Crystal & Symmetry & Method & Result \\
\hline
Cu5Au4Zn & C2/m & DFT-r2SCAN & unscreened Drude ħω_p 7.73 eV; smallest principal Drude plasma energy ħω_p 7.41 eV; −ε1/ε2 at 633 nm 1.8; solar absorptance of an opaque sample 21 %; fraction of daylight transmitted by a 10-nm-thick film 44 %; spectral width of the indefinite-permittivity range 0.00 eV \\
FrIrCl6 & R-3m & r2SCAN+rVV10 & unscreened Drude ħω_p 1.16 eV; smallest principal Drude plasma energy ħω_p 0.67 eV; lowest plasmon frequency 0.77 eV; width of the transparent region above the plasmon frequency 0.05 eV; solar absorptance of an opaque sample 86 %; fraction of daylight transmitted by a 10-nm-thick film 96 % \\
Th5AsS4 & Immm & DFT-r2SCAN & unscreened Drude ħω_p 5.06 eV; smallest principal Drude plasma energy ħω_p 4.98 eV; lowest plasmon frequency 13.37 eV; −ε1/ε2 at 633 nm 1.7; solar absorptance of an opaque sample 32 %; fraction of daylight transmitted by a 10-nm-thick film 62 % \\
Sr2AgAu3Ga4 & P-4m2 & DFT-r2SCAN & unscreened Drude ħω_p 4.98 eV; smallest principal Drude plasma energy ħω_p 3.27 eV; lowest plasmon frequency 11.67 eV; −ε1/ε2 at 633 nm 0.68; solar absorptance of an opaque sample 30 %; fraction of daylight transmitted by a 10-nm-thick film 28 % \\
Ca2RhCu3Ge4 & P-4m2 & DFT-r2SCAN & unscreened Drude ħω_p 5.27 eV; smallest principal Drude plasma energy ħω_p 3.22 eV; lowest plasmon frequency 14.69 eV; −ε1/ε2 at 633 nm 0.98; solar absorptance of an opaque sample 33 %; fraction of daylight transmitted by a 10-nm-thick film 40 % \\
HfZrAs & Pnma & DFT-r2SCAN & unscreened Drude ħω_p 2.99 eV; smallest principal Drude plasma energy ħω_p 2.32 eV; lowest plasmon frequency 18.77 eV; solar absorptance of an opaque sample 47 %; fraction of daylight transmitted by a 10-nm-thick film 26 %; spectral width of the indefinite-permittivity range 0.00 eV \\
Ba2RhZn3Ge4 & P-4m2 & DFT-r2SCAN & unscreened Drude ħω_p 4.52 eV; smallest principal Drude plasma energy ħω_p 2.46 eV; lowest plasmon frequency 12.08 eV; −ε1/ε2 at 633 nm 0.13; solar absorptance of an opaque sample 40 %; fraction of daylight transmitted by a 10-nm-thick film 29 % \\
Sr2Au4Ga3Al & P-4m2 & DFT-r2SCAN & unscreened Drude ħω_p 5.07 eV; smallest principal Drude plasma energy ħω_p 3.63 eV; lowest plasmon frequency 11.80 eV; −ε1/ε2 at 633 nm 0.43; solar absorptance of an opaque sample 31 %; fraction of daylight transmitted by a 10-nm-thick film 24 % \\
Y2Pd5Ga & I4mm & DFT-r2SCAN & unscreened Drude ħω_p 3.28 eV; smallest principal Drude plasma energy ħω_p 2.95 eV; lowest plasmon frequency 11.49 eV; −ε1/ε2 at 633 nm 0.10; solar absorptance of an opaque sample 42 %; fraction of daylight transmitted by a 10-nm-thick film 23 % \\
YCuAl2 & Cmcm & DFT-r2SCAN & unscreened Drude ħω_p 5.29 eV; smallest principal Drude plasma energy ħω_p 4.41 eV; lowest plasmon frequency 14.05 eV; −ε1/ε2 at 633 nm 0.04; solar absorptance of an opaque sample 40 %; fraction of daylight transmitted by a 10-nm-thick film 37 % \\
PrIrGe & Pnma & DFT-r2SCAN & unscreened Drude ħω_p 2.34 eV; smallest principal Drude plasma energy ħω_p 2.11 eV; lowest plasmon frequency 15.90 eV; solar absorptance of an opaque sample 50 %; fraction of daylight transmitted by a 10-nm-thick film 28 %; spectral width of the indefinite-permittivity range 0.00 eV \\
ordered In3.75Ga0.25Sn & P4/mmm & DFT-r2SCAN & unscreened Drude ħω_p 8.64 eV; smallest principal Drude plasma energy ħω_p 8.30 eV; lowest plasmon frequency 11.55 eV; −ε1/ε2 at 633 nm 2.1; solar absorptance of an opaque sample 11 %; fraction of daylight transmitted by a 10-nm-thick film 13 % \\